Within GGA-PBEsol, Au1 H6 Li1 Rb2 (I4/mmm) is found to have a D_calc of 4.141 g/cc, a mean nearest-neighbour (NN) spacing of 1.934 Å, a lattice constant a of 5.617 Å, a c-axis length of 9.685 Å and an avg. NN distance at the Li site (2 neighbors) of 1.787 Å.
B20 RuGe (P213) (-3% [001] uniaxial strain) was studied in PET-OMat-S (machine-learned potential), where its energy relative to the unstrained structure equals 5.603 meV per atom and its σ_uniaxial (tensile > 0) equals -4.331 GPa.
Within HLE16, Ba3NiO4 (R-3c) (+1% biaxial strain in the (0001) plane, other dimensions held) is found to have a highest spin magnetic moment among all atomic sites of 1.240 μB.
As2 La5 Si2 (Cmce) was studied in r²SCAN+rVV10, where its compression modulus equals 66 GPa.
Within r²SCAN, In2GaAlAs4 (P3m1) is found to have a min. optical phonon freq. at Γ (imag. as negative) of 37.94 1/cm, an isotropic average of the lattice thermal conductivity tensor at 300 K of 16.93 W/m-K, a phonon thermal conductivity κph in the plane normal to c at 300 K of 19.48 W/m-K, a phonon thermal conductivity along the c-axis at 300 K of 11.82 W/m-K and an average lattice thermal conductivity of the isotopically pure crystal at 300 K of 17.03 W/m-K.
Within r²SCAN, As1 Pd2 (Amm2) is found to have an electronic DOS at the Fermi energy of 0.50 per eV per atom.
N-type carriers in Au1 N2 Te1 (P-1) was studied in HSE06 + SOC, where its thermoelectric power at 300 K and a carrier density of 1e+18 cm⁻³ equals -628 uV/K, its thermoelectric power at 300 K and a carrier density of 1e+19 cm⁻³ equals -430 uV/K, its thermoelectric power at 300 K and a carrier density of 1e+20 cm⁻³ equals -235 uV/K and its thermoelectric power at 300 K and a carrier density of 1e+21 cm⁻³ equals -71 uV/K.
Within r²SCAN+rVV10, Cc Cu2SiSe3(010) on R-3m NaInSe2(10-14) is found to have a work of separation W_sep of 0.54 J m-2, a shortest interatomic distance across the interface of 2.35 Å and an interface dipole of 1.16 eV.